Computed values

Crystal, Symmetry, Theory, Cell volume (hexagonal axes) [Å³], Number of atoms in the cell
BiAl(BO3)2, "R-3, rhombohedral", hybrid DFT (HSE06), 305.1, 30